r2SCAN predicts that KCaTa2O6 (space group Fm-3m) has a volume of the unit cell (Z = 4) of 510.5 Å³.
PBE+D3 gives cubic strontium titanium oxide a conventional cell volume of 59.75 Å³ and a number of atoms in the cell of 5.
r2SCAN predicts that ScPd2Ga (space group Fm-3m) has a unit-cell volume of 254.4 Å³ and a number of atoms in the cell of 16.
MACE-MPA-0 (machine-learned potential) predicts that Mo5B2Si (space group I4/mcm) has a cell volume (32 atoms) of 402.6 Å³.
r2SCAN+rVV10 gives Rb3ErO3 (space group C2/m) a volume of the unit cell (Z = 4) of 643.7 Å³ and a volume per atom of 22.99 Å³.
LDA predicts that Mg4TeO7 (space group R3) has a cell volume V (hexagonal axes) of 421.5 Å³ and a number of atoms in the cell of 36.
r2SCAN predicts that La2FeRhGe4 (space group Amm2) has a volume of the unit cell of 319.1 Å³ and a number of formula units Z of 2.
r2SCAN gives NiAg6 (space group R-3m) a unit-cell volume (hexagonal axes, 21 atoms) of 344.6 Å³.